We ran r²SCAN+D4 on Ag2IF·H2O in P21 and found that its net magnetisation per formula unit is 0.00 Bohr magnetons.
When NiMoO₃ in Pnma, no. 62 is calculated with r²SCAN+U, the net magnetisation per formula unit is 0.00 Bohr magnetons.
We ran r²SCAN+rVV10 on Hf₃CBi in Pm-3m, no. 221 and found that its net magnetisation per formula unit is 0.00 Bohr magnetons.
When Zr₂Fe₃Ir in R-3m, no. 166 is calculated with DFT (r2SCAN), the net magnetisation per formula unit is 6.64 Bohr magnetons.
When Li₃PdH₃ in P4/nmm, no. 129 is calculated with DFT (r2SCAN), the net magnetisation per formula unit is 0.00 Bohr magnetons.
When In₁₂RuV₃O₂₈ in Imm2, no. 44 is calculated with DFT (r2SCAN), the net magnetisation per formula unit is 0.00 Bohr magnetons.
We ran r²SCAN+rVV10 on Fr₂IBr₅ in P2₁/m, no. 11 and found that its net magnetisation per formula unit is 0.00 Bohr magnetons.
When β-Ag₃VO₄ is calculated with r²SCAN+rVV10, the net magnetisation per formula unit is 0.00 Bohr magnetons.
When VSi5C6 in P3m1 is calculated with DFT (PBE) (remark: another spin order may be lower), the net magnetisation per formula unit is 0.81 Bohr magnetons.
When TaCo₅Zn₄ in P4/mmm, no. 123 is calculated with hybrid DFT (HSE06) (remark: doubtful: the cell isn't fully relaxed; another spin order may be lower), the net magnetisation per formula unit is 9.04 Bohr magnetons.
We ran r²SCAN+rVV10 on CoS in C2/m, no. 12 and found that its net magnetisation per formula unit is 0.00 Bohr magnetons.
We ran DFT (r2SCAN) on V₂Ni₉Rh in P4/mmm, no. 123 and found that its net magnetisation per formula unit is 0.00 Bohr magnetons.
We ran HSE06+D3 on NdFeTe₃ in Pnma, no. 62 (remark: 4f moments left out) and found that its net magnetisation per formula unit is 3.12 Bohr magnetons.
We ran WC on Ti₂Co in I4/mmm, no. 139 and found that its net magnetisation per formula unit is 0.31 Bohr magnetons.
We ran BEEF-vdW on AgCoSe₂ in I-42d, no. 122 and found that its net magnetisation per formula unit is 0.00 Bohr magnetons.
We ran r²SCAN+rVV10 on 3R-TaS₂ and found that its net magnetisation per formula unit is 0.00 Bohr magnetons.